First-principles data

Cu3Au-type Pt₃In
functional: PET-OMat-S (machine-learned potential)
volume of the conventional unit cell: 66.31 Å³
number of atoms in the cell: 4

CaCo2B2 (Fddd)
functional: PBE
volume of the conventional unit cell (40 atoms): 486.4 Å³
volume per atom: 12.16 Å³

SbBO₄ (I4₁/amd, No. 141)
functional: r2SCAN
volume of the conventional unit cell: 215.5 Å³
number of formula units Z: 4

In₂MnZr₂Se₆ (C2/m, No. 12)
functional: SevenNet-0 (machine-learned potential)
volume of the conventional unit cell: 601.8 Å³
number of atoms in the cell: 22

Au₂CoSn (F4̄3m, No. 216)
functional: PBEsol
volume of the conventional unit cell: 264.0 Å³
number of atoms in the cell: 16

CuRh2O4 (Pnma)
functional: r2SCAN+U
volume of the conventional unit cell: 298.2 Å³
number of formula units Z: 4
volume per atom: 10.65 Å³

TiNb₂Re (Fm3̄m, No. 225)
functional: r2SCAN
volume of the conventional unit cell (Z = 4): 265.6 Å³

K₂NaRhH₆ (P3̄m1, No. 164)
functional: PBEsol
volume of the conventional unit cell: 163.1 Å³
number of atoms in the cell: 10

LaPd4CuZn2 (R-3m)
functional: r2SCAN
volume of the conventional unit cell (hexagonal axes): 406.6 Å³
number of atoms in the cell: 24
volume per atom: 16.94 Å³

ordered Ga₀.₅Al₀.₅P (Pmm2, No. 25)
functional: PET-OMat-S (machine-learned potential)
volume of the conventional unit cell: 250.4 Å³
number of atoms in the cell: 12
volume per atom: 20.87 Å³

orthorhombic zinc silicon nitride (Pna2₁, No. 33)
functional: RPBE
volume of the conventional unit cell (Z = 4): 172.6 Å³

CsHTe (Amm2, No. 38)
functional: r2SCAN+rVV10
volume of the conventional unit cell (Z = 4): 417.5 Å³

Mo₆C₅ (C2/m, No. 12)
functional: r2SCAN
volume of the conventional unit cell (Z = 2): 251.2 Å³

MnFe₅Ni₂ (I4/mmm, No. 139)
functional: r2SCAN
volume of the conventional unit cell (16 atoms): 188.7 Å³
volume per atom: 11.79 Å³

L12 LuGa₃
functional: r2SCAN
volume of the conventional unit cell: 72.16 Å³
number of atoms in the cell: 4

ordered GaAs₀.₈Sb₀.₂ (Imm2, No. 44)
functional: PET-OMat-S (machine-learned potential)
volume of the conventional unit cell (20 atoms): 499.8 Å³

YGe₃ (Cmcm, No. 63)
functional: r2SCAN+D3(BJ)-ATM
volume of the conventional unit cell: 326.3 Å³
number of formula units Z: 4
volume per atom: 20.40 Å³

Na₅Fe₂Au₃O₁₀ (C2/m, No. 12)
functional: r2SCAN+U
volume of the conventional unit cell: 528.8 Å³
number of atoms in the cell: 40
volume per atom: 13.22 Å³

cristobalite-type boron phosphate
functional: PBE
volume of the conventional unit cell: 132.0 Å³
number of atoms in the cell: 12

In₄O₄SeS (P6̄m2, No. 187)
functional: LDA
volume of the conventional unit cell: 148.5 Å³
number of atoms in the cell: 10

ZrRuO₄ (I4₁md, No. 109)
functional: SevenNet-0 (machine-learned potential)
volume of the conventional unit cell: 290.9 Å³
number of atoms in the cell: 24

CrTiO3 (R3c)
functional: r2SCAN+U
volume of the conventional unit cell (hexagonal axes, Z = 6): 306.6 Å³
volume per atom: 10.22 Å³

Mg₂Ga (Pnma, No. 62)
functional: PBEsol
volume of the conventional unit cell: 235.4 Å³
number of formula units Z: 4
volume per atom: 19.62 Å³

ordered Sn₀.₁₂₅Si₀.₃₇₅Ge₀.₅ (P4̄3m, No. 215)
functional: PET-OMat-S (machine-learned potential)
volume of the conventional unit cell: 189.8 Å³
number of atoms in the cell: 8